DFT (r2SCAN) run on orthorhombic Sr₂CoRuFe₂Si₄ (space group C222) finished: unit-cell volume = 344.4 Å³, number of formula units Z = 2
PET-OMat-S (machine-learned potential) run on monoclinic BaSrMg₁₀Ni₄ (space group C2/m) finished: unit-cell volume (32 atoms) = 711.5 Å³
DFT-PBE run on cubic Pb₄SeS₃ (space group Pm3̄m) finished: unit-cell volume = 223.1 Å³, number of formula units Z = 1, volume per atom = 27.88 Å³
DFT (r2SCAN) run on orthorhombic Ta₃W₂Al₆ (space group Cmmm) finished: unit-cell volume (22 atoms) = 348.9 Å³, volume per atom = 15.86 Å³
r2SCAN+rVV10 run on trigonal Zn₂Nb₂Se₅ (space group P3) finished: unit-cell volume (63 atoms) = 1368 Å³
DFT (r2SCAN) run on orthorhombic Zn₃InAlN₄ (space group Pnma) finished: unit-cell volume (Z = 4) = 438.8 Å³
hybrid DFT (HSE06) run on cubic NbMo₁₅ (space group Pm3̄m) finished: unit-cell volume = 248.2 Å³, number of atoms in the cell = 16
r2SCAN+U run on triclinic Li₂CuW₂O₈ (space group P1̄) finished: unit-cell volume = 139.1 Å³, number of atoms in the cell = 13
hybrid DFT (HSE06) run on trigonal Nb₃Cr₈Zn (space group P3m1) finished: unit-cell volume (Z = 1) = 158.8 Å³, volume per atom = 13.23 Å³
PET-OMat-S (machine-learned potential) run on tetragonal Mg₂SnSiN₄ (space group I4̄) finished: unit-cell volume = 200.3 Å³, number of formula units Z = 2, volume per atom = 12.52 Å³
hybrid DFT (HSE06) run on cubic Zr₃TaC (space group Pm3̄m) finished: unit-cell volume (Z = 1) = 93.66 Å³
DFT-PBE run on YBi2O4Br (space group P4/mmm) finished: unit-cell volume = 143.3 Å³, number of atoms in the cell = 8
DFT-PBEsol run on TaNbTiVO8 (space group Cm) finished: unit-cell volume = 305.0 Å³, number of formula units Z = 2
DFT-PBE run on tetragonal HfN (space group I4/mmm) finished: unit-cell volume (Z = 2) = 46.61 Å³
r2SCAN+U run on monoclinic MnOF (space group Pm) finished: unit-cell volume = 200.7 Å³, number of atoms in the cell = 18
DFT-PBE run on cubic perovskite PbTiO₃ finished: unit-cell volume (5 atoms) = 62.45 Å³